First-principles data

Formula	Space group	Theory	Result
tetragonal ZrMoN₂	No. 123	DFT-PBEsol	cell volume (4 atoms) 43.30 Å³
orthorhombic AgCu₂Sn	No. 38	DFT-PBEsol	cell volume (16 atoms) 246.5 Å³
orthorhombic Rb₂MnTe₂	No. 72	PET-OMat-S (machine-learned potential)	cell volume 819.9 Å³; number of formula units Z 4
Ba2VO4	I4/mmm	DFT-PBEsol	cell volume 201.6 Å³; number of atoms in the cell 14
tetragonal Ti₂Pt₂Au	No. 127	DFT-r2SCAN	cell volume 163.5 Å³; number of atoms in the cell 10; volume per atom 16.35 Å³
triclinic TaNb₂Si₄Ge₂	No. 1	PET-OMAD-S (machine-learned potential)	cell volume (9 atoms) 133.8 Å³
Au2HfO5	P1	DFT-r2SCAN	cell volume 1088 Å³; number of formula units Z 10
monoclinic Te₂As₂S	No. 12	r2SCAN+D3(BJ)	cell volume 255.0 Å³; number of atoms in the cell 10; volume per atom 25.50 Å³